r2SCAN run on monoclinic Mg1 S4 Zn3 (C2/m) finished: conventional cell volume = 265.5 Å³, number of atoms in the cell = 16, volume per atom = 16.59 Å³
HSE06 run on orthorhombic Cd1 Te4 Zn3 (Pmm2) finished: volume of the unit cell = 244.0 Å³, number of formula units Z = 1, volume per atom = 30.50 Å³
HSE06 run on cubic Li3 S4 Ta1 (P-43m) finished: volume of the conventional unit cell = 225.3 Å³, number of atoms in the cell = 8
HSE12s run on cubic Al1 Au1 Ir1 Zr1 (F-43m) finished: unit cell volume = 269.6 Å³, number of atoms in the cell = 16, volume per atom = 16.85 Å³
r2SCAN run on SrLaTcH6 (P3m1) finished: conventional cell volume = 103.0 Å³, number of formula units Z = 1
GFN1-xTB (tight binding) run on orthorhombic Mo2 S8 V1 W1 (Imm2) (remark: doubtful: it relaxed to a cell whose proportions differ from the given one's by over 8%) finished: cell volume = 406.4 Å³, number of formula units Z = 2
PBEsol run on tetragonal F2 O2 Sb1 Y1 (P-4m2) finished: cell volume V (6 atoms) = 80.33 Å³
r2SCAN run on tetragonal Hg1 Ni2 Zr2 (P4/mbm) finished: unit cell volume (Z = 2) = 168.6 Å³, volume per atom = 16.86 Å³